DFT results

DFT (PBE) predicts that L10 NbIr has a B<sub>0</sub> of 260 GPa. Experiment gives NbIr (P4/mmm) a bulk modulus of 301 GPa (CuAu type).
DFT (r2SCAN) gives Y<sub>3</sub>Ir<sub>7</sub>Zn<sub>2</sub> (#166) a B<sub>0</sub> of 201 GPa.
r²SCAN+rVV10 predicts that RbAuPo (Pmma) has a B<sub>0</sub> of 19 GPa.
DFT (PBEsol) predicts that Hf<sub>2</sub>Al (#194) has a B<sub>0</sub> of 119 GPa.